Pt2PdNi6 [P42/mnm]
functional: PBEsol+DMFT
Sommerfeld coefficient γ: 113.49 mJ/(mol K²)